DFT results

r2SCAN+rVV10 gives Y6RuBr10 (space group P-1) a mean Bader basin volume (Y) of 16.3 Å³, a mean Bader basin volume (Ru) of 36.2 Å³ and a mean Bader basin volume (Br) of 38.4 Å³.
r2SCAN predicts that PdAu2Sn6 (space group C2/m) has a mean Bader basin volume (Pd) of 20.9 Å³, a mean Bader basin volume (Au) of 27.9 Å³ and a mean Bader basin volume (Sn) of 26.3 Å³.
r2SCAN predicts that CoNi2 (space group C2/c) has a mean Bader basin volume (Co) of 10.4 Å³ and a mean Bader basin volume (Ni) of 10.7 Å³.
r2SCAN gives Y3Au2Zn4 (space group C2/m) a mean Bader basin volume (Y) of 15.8 Å³, a mean Bader basin volume (Au) of 28.7 Å³ and a mean Bader basin volume (Zn) of 19.6 Å³.
r2SCAN predicts that Ca7V3N9 (space group P21/m) has a mean Bader basin volume (Ca) of 12.6 Å³, a mean Bader basin volume (V) of 8.4 Å³ and a mean Bader basin volume (N) of 17.3 Å³.
r2SCAN predicts that Mn8N (space group P42/mnm) has a mean Bader basin volume (Mn) of 14.0 Å³ and a mean Bader basin volume (N) of 10.5 Å³.
r2SCAN gives Ca3Mg4Ag4 (space group Immm) a mean Bader basin volume (Ca) of 16.0 Å³, a mean Bader basin volume (Mg) of 10.2 Å³ and a mean Bader basin volume (Ag) of 44.3 Å³.
r2SCAN gives HoNiGa (space group Pnma) a mean Bader basin volume (Ho) of 16.1 Å³, a mean Bader basin volume (Ni) of 17.8 Å³ and a mean Bader basin volume (Ga) of 18.3 Å³.
r2SCAN+rVV10 gives ordered Mg0.5Hg0.5Se (space group P-4m2) a mean Bader basin volume (Mg) of 6.9 Å³, a mean Bader basin volume (Hg) of 26.9 Å³ and a mean Bader basin volume (Se) of 38.0 Å³.
r2SCAN predicts that Y3Si3O10F (space group P21/c) has a mean Bader basin volume (Y) of 12.4 Å³, a mean Bader basin volume (Si) of 2.8 Å³, a mean Bader basin volume (O) of 15.2 Å³ and a mean Bader basin volume (F) of 13.3 Å³.
r2SCAN gives Zr6NiSe2 (space group P-62m) a mean Bader basin volume (Zr) of 17.8 Å³, a mean Bader basin volume (Ni) of 20.0 Å³ and a mean Bader basin volume (Se) of 24.1 Å³.
r2SCAN+U predicts that Na5MnZr2F15 (space group Cmcm) has a mean Bader basin volume (Na) of 8.4 Å³, a mean Bader basin volume (Mn) of 10.1 Å³, a mean Bader basin volume (Zr) of 9.7 Å³ and a mean Bader basin volume (F) of 15.2 Å³.